Computed values

PBE run on Al3P2As (Imm2) finished: volume of the conventional unit cell = 261.2 Å³, number of atoms in the cell = 12
PBEsol run on CoLaGe3 (I4mm) finished: volume of the unit cell (10 atoms) = 181.0 Å³
PBE run on Au (Im-3m) finished: unit cell volume (2 atoms) = 36.02 Å³, volume per atom = 18.01 Å³
SevenNet-0 (machine-learned potential) run on ZrSe (P63/mmc) finished: cell volume V (Z = 2) = 82.18 Å³
PBEsol run on Al4CuGdGe2 (R-3m) finished: cell volume V (hexagonal axes) = 447.6 Å³, number of formula units Z = 3
TM run on Mg2HfO4 (C2/m) finished: cell volume V (14 atoms) = 177.6 Å³
PBEsol run on SnNbPb2O6 (P4/mmm) finished: unit cell volume = 135.3 Å³, number of atoms in the cell = 10, volume per atom = 13.53 Å³
r2SCAN run on Mn2Au4Zn3 (C2/m) finished: volume of the unit cell (18 atoms) = 285.8 Å³